{"formula": "α-MnMoO₄", "xc": "r²SCAN+rVV10", "conventional cell volume (Z = 8) [Å³]": 669.6, "volume per atom [Å³]": 13.95}
{"formula": "Nb₅W", "sg": "C2/m, monoclinic", "xc": "r²SCAN+D3(BJ)", "conventional cell volume (12 atoms) [Å³]": 207.8, "volume per atom [Å³]": 17.31}
{"formula": "SrAgSn", "sg": "Imm2, orthorhombic", "xc": "PET-OMAD-S (machine-learned potential)", "conventional cell volume [Å³]": 314.0, "number of formula units Z": 4}
{"formula": "Ta₄VPd", "sg": "Amm2, orthorhombic", "xc": "PBEsol", "conventional cell volume (12 atoms) [Å³]": 196.0}
{"formula": "Re₂Al", "sg": "I4/mmm, tetragonal", "xc": "B3LYP", "conventional cell volume [Å³]": 87.24, "number of formula units Z": 2}
{"formula": "ScAg₂Mg", "sg": "Fm3̄m, cubic", "xc": "PET-MAD-S 1.6 (machine-learned potential)", "conventional cell volume [Å³]": 305.0, "number of formula units Z": 4}
{"formula": "EuSn₃", "sg": "Pm3̄m, cubic", "xc": "PBE", "conventional cell volume (Z = 1) [Å³]": 109.2, "volume per atom [Å³]": 27.29}
{"formula": "Cs₂KYF₆", "sg": "Fm3̄m, cubic", "xc": "r2SCAN", "conventional cell volume (40 atoms) [Å³]": 837.5}
{"formula": "CaMoSe₂Cl", "sg": "I4̄m2, tetragonal", "xc": "LDA", "conventional cell volume (10 atoms) [Å³]": 250.0, "volume per atom [Å³]": 25.00}
{"formula": "CoPt3", "sg": "Pm-3m", "xc": "HSE06", "conventional cell volume [Å³]": 58.56, "number of atoms in the cell": 4, "volume per atom [Å³]": 14.64}
{"formula": "ZrGa₃", "sg": "I4/mmm, tetragonal", "xc": "SevenNet-0 (machine-learned potential)", "conventional cell volume [Å³]": 140.9, "number of atoms in the cell": 8}
{"formula": "Cs₂NaLiSe₂", "sg": "P4̄m2, tetragonal", "xc": "r2SCAN", "conventional cell volume [Å³]": 190.0, "number of formula units Z": 1}
{"formula": "InNi2Si2", "sg": "I4/mmm", "xc": "TM", "conventional cell volume (Z = 2) [Å³]": 143.5, "volume per atom [Å³]": 14.35}
{"formula": "Ca3Au2Zn4", "sg": "C2/m", "xc": "r2SCAN", "conventional cell volume [Å³]": 391.5, "number of formula units Z": 2}
{"formula": "GdRu₂B₂", "sg": "Fddd, orthorhombic", "xc": "r2SCAN", "conventional cell volume (Z = 8) [Å³]": 576.4}
{"formula": "Lu₃AlO₆", "sg": "Cmc2₁, orthorhombic", "xc": "r2SCAN", "conventional cell volume (40 atoms) [Å³]": 492.0}